Within rev-vdW-DF2, Hf2TiSe6 in C2/m is found to have a unit-cell volume (Z = 2) of 427.9 Å³. double perovskite Sr2SmBiO6 was studied in DFT (r2SCAN), where its unit-cell volume equals 306.2 Å³, its number of formula units Z equals 2 and its volume per atom equals 15.31 Å³.